Simulation summary

Crystal & Symmetry & Method & Result \\
\hline
OsSiS & Pmn2$_{1}$, No. 31 & r2SCAN+rVV10 & volume of the unit cell 90.84 Å³; number of formula units Z 2 \\
Cs2CdS2 & Ibam & DFT-LDA & unit cell volume (20 atoms) 652.2 Å³; volume per atom 32.61 Å³ \\
Cu7Al & I4/mmm & r2SCAN meta-GGA & conventional cell volume 188.2 Å³; number of formula units Z 2 \\
InAl$_{3}$Ga$_{2}$N$_{6}$ & Cm, No. 8 & r2SCAN meta-GGA & volume of the unit cell (24 atoms) 275.1 Å³ \\
LaYV8B2 & P6/mmm & DFT (PBE) & unit-cell volume (Z = 1) 186.5 Å³ \\
ThAu2P2 & C2/m & r2SCAN meta-GGA & unit cell volume 207.1 Å³; number of atoms in the cell 10 \\
zirconium nitride (ZrN) & P6$_{3}$/mmc, No. 194 & MACE-MPA-0 (machine-learned potential) & conventional cell volume (4 atoms) 50.26 Å³ \\
Sr$_{2}$H$_{3}$NO$_{6}$ & P$\bar{6}$2m, No. 189 & DFT (PBE) & unit cell volume 139.8 Å³; number of formula units Z 1 \\